{"formula": "RuIn3", "sg": "P42/mnm", "xc": "r²SCAN", "gap slope with pressure [meV/GPa]": -17.4, "calculated gap slope with log volume [eV]": 1.63, "calculated least direct gap slope with log volume [eV]": 0.07, "hydrostatic bulk modulus [GPa]": 93.5}
{"formula": "ScSbTe3(101) surface", "sg": "Pnma", "case": "outermost layer Sb, subsurface half a plane of Te and Te", "xc": "r²SCAN+rVV10", "empty surface states below conduction bottom [eV]": 0.63, "tensile surface stress averaged over directions [N/m]": 0.2}
{"formula": "NiRuIn2", "sg": "P4/mmm", "xc": "r²SCAN", "unscreened plasma energy of free electrons [eV]": 4.51, "least unscreened plasma energy over polarisations [eV]": 4.03, "lowest plasmon [eV]": 12.73, "plasmonic quality −ε1/ε2 at 633 nm": 0.15, "sunlight absorbed by an opaque piece [%]": 46, "daylight through a 10 nm film [%]": 33}
{"formula": "Cr2NiRh5", "sg": "I4/mmm", "xc": "r²SCAN", "states at the Fermi level [per eV per atom]": 1.10}
{"formula": "Co2TeO3", "sg": "C2/c", "case": "at 300 K", "xc": "r²SCAN+U", "lattice thermal conductivity (a) [W/(m K)]": 8.3, "lattice thermal conductivity (b) [W/(m K)]": 2.9, "lattice thermal conductivity (c) [W/(m K)]": 5.2}
{"formula": "SrAlIO6", "sg": "P-31c", "xc": "r²SCAN", "rms displacement at 298 K (Sr, c) [Å]": 0.072, "rms displacement at 298 K (Sr, perpendicular to c) [Å]": 0.090, "rms displacement at 298 K (Al, c) [Å]": 0.083, "rms displacement at 298 K (Al, perpendicular to c) [Å]": 0.065, "rms displacement at 298 K (I, c) [Å]": 0.069, "rms displacement at 298 K (I, perpendicular to c) [Å]": 0.056}
{"formula": "C19H17BrO2", "sg": "P-1", "xc": "r²SCAN+rVV10", "electrons per atom (filled shells, C 2p)": 2.8, "band centre from the valence band top (filled shells, C 2p) [eV]": -4.33, "electrons per atom (filled shells, H 1s)": 0.7, "band centre from the valence band top (filled shells, H 1s) [eV]": -5.13, "electrons per atom (filled shells, O 2p)": 4.4, "band centre from the valence band top (filled shells, O 2p) [eV]": -3.70}
{"formula": "Sr3Ga3Ge2SbO14", "sg": "P321", "case": "neutral vacancy on the Ga sublattice (VGa), Ga-rich", "xc": "r²SCAN", "unrelaxed formation energy [eV]": 10.92, "change of net moment [μB]": 1}